crystal; method; VBO (HgI2 − MoTe2) [eV]; CBO (HgI2 − MoTe2) [eV]
P42/nmc HgI2(001)/P63/mmc MoTe2(0001) junction; r2SCAN+rVV10 with HSE06 band edges; -1.06; -0.496